According to WC, TiNiZn5 (space group P4/mmm) has a density of states N(E) averaged over approximately EF ± 0.2 eV of 0.474 states/eV per atom.